Computed values

RbAgO (I4/mmm) was studied in GGA-PBE, where its volume of the unit cell equals 614.4 Å³ and its number of formula units Z equals 8. GeSi₅ (P2₁/m) was studied in GGA-PBEsol, where its volume of the unit cell equals 245.2 Å³ and its number of atoms in the cell equals 12. Within GGA-PBEsol, PbV₂O₆ (lead metavanadate) (P-31m) is found to have a volume of the unit cell of 112.3 Å³ and a number of atoms in the cell of 9. Lu₂I₂BrCl₃ (C2) was studied in r2SCAN+rVV10, where its volume of the unit cell equals 1414 Å³ and its number of atoms in the cell equals 32.